We ran DFT-LDA on the Fe-Co compound Fe₃Co₅ in Pmm2, No. 25 (remark: doubtful; another spin order may be lower) and found that its magnetic moment is 6.36 μB/formula unit. We ran DFT (PBEsol) on MnZrO₃ (manganese zirconium oxide) in R3̄, No. 148 and found that its magnetic moment is 0.00 μB/formula unit. When Fe6AlGa in Amm2 is calculated with DFT (PBEsol) (remark: another spin order may be lower), the magnetic moment is 12.75 μB/formula unit. When La2AlO3N in I4mm is calculated with r2SCAN meta-GGA, the magnetic moment is 0.00 μB/formula unit. We ran r2SCAN meta-GGA on the Ta-Mo compound TaMo₄ in I4/mmm, No. 139 and found that its magnetic moment is 0.00 μB/formula unit. We ran r2SCAN+rVV10 on Na₃BiSe₃ (sodium bismuth selenide) in R3c, No. 161 and found that its magnetic moment is 0.00 μB/formula unit. When CuMn2O4 in R-3m is calculated with r2SCAN meta-GGA, the magnetic moment is 2.42 μB/formula unit. When 6H-perovskite Ba₃LaRu₂O₉ is calculated with r2SCAN meta-GGA, the magnetic moment is 0.00 μB/formula unit.